Calculated properties

Calculations on GeSiO4 in C2 with GGA-PBE yield a unit cell volume of 386.7 Å³ and a number of formula units Z of 4.

With GGA-PBE, we obtain for Ag2In3 in P-3m1 a unit cell volume of 119.9 Å³, a number of atoms in the cell of 5 and a volume per atom of 23.99 Å³.

Calculations on TiN in Pm-3m with r2SCAN meta-GGA yield a unit cell volume of 69.70 Å³ and a number of atoms in the cell of 6.

Calculations on Fe9Co16Si7 in Fm-3m with r2SCAN meta-GGA yield a unit cell volume of 1413 Å³ and a number of formula units Z of 4.

With GFN1-xTB (tight binding), we obtain for AlGaP2 in Cm a unit cell volume (24 atoms) of 526.1 Å³ and a volume per atom of 21.92 Å³.

Calculations on Co3PdNi3 in R3 with GGA-PBEsol yield a unit cell volume (hexagonal axes) of 231.9 Å³ and a number of formula units Z of 3.

Calculations on Mg3La3NiPd2 in P-62m with HSE06 hybrid DFT yield a unit cell volume of 212.6 Å³ and a number of formula units Z of 1.

With HISS, we obtain for Ga3AlPAs3 in Amm2 a unit cell volume (16 atoms) of 349.8 Å³.

With r2SCAN meta-GGA, we obtain for Fr2(O2)F6 in P1 a unit cell volume (10 atoms) of 212.4 Å³.

Calculations on Hg2OS in P1 with r2SCAN+rVV10 yield a unit cell volume (Z = 20) of 1667 Å³.

Calculations on PrBi7Zr6O24 in P1 with r2SCAN meta-GGA yield a unit cell volume (Z = 1) of 563.2 Å³.

Calculations on CsPbBiS3 in P3m1 with r2SCAN+rVV10 yield a unit cell volume of 696.2 Å³, a number of atoms in the cell of 24 and a volume per atom of 29.01 Å³.

With r2SCAN meta-GGA, we obtain for Al2TaNbO8 in Imm2 a unit cell volume of 247.5 Å³ and a number of formula units Z of 2.

With PBEsol+D3(BJ), we obtain for Li2SrTiO4 in I-42m a unit cell volume of 182.7 Å³ and a number of atoms in the cell of 16.

Calculations on Eu2NbVO6 in P21/c with r2SCAN+U yield a unit cell volume of 247.8 Å³ and a number of atoms in the cell of 20.

With r2SCAN meta-GGA, we obtain for Ag3V4O12 in P2/c a unit cell volume of 550.2 Å³ and a number of atoms in the cell of 38.

With r2SCAN meta-GGA, we obtain for Mg2Cd3Se5 in I-4m2 a unit cell volume of 555.7 Å³, a number of atoms in the cell of 20 and a volume per atom of 27.79 Å³.

With r2SCAN meta-GGA, we obtain for Fe3Rh in P4/mmm a unit cell volume (Z = 1) of 50.48 Å³ and a volume per atom of 12.62 Å³.

Calculations on Sc2OsPd in Fm-3m with r2SCAN+rVV10 yield a unit cell volume (Z = 4) of 268.2 Å³.

Calculations on CsBr3 in P-1 with PET-OMAD-S (machine-learned potential) yield a unit cell volume of 358.5 Å³, a number of atoms in the cell of 8 and a volume per atom of 44.82 Å³.

With TM, we obtain for Mg2Ga in P-62m a unit cell volume (9 atoms) of 173.9 Å³ and a volume per atom of 19.32 Å³.

With PET-OMat-S (machine-learned potential), we obtain for Nb5CoSi2 in P-4m2 a unit cell volume (Z = 1) of 127.7 Å³.

With r2SCAN meta-GGA, we obtain for Li2Ba4SrGa2P4H2S2 in Pm a unit cell volume (34 atoms) of 825.9 Å³ and a volume per atom of 24.29 Å³.

Calculations on CTe2 in P42/mnm with DFT-LDA yield a unit cell volume (Z = 2) of 186.4 Å³ and a volume per atom of 31.07 Å³.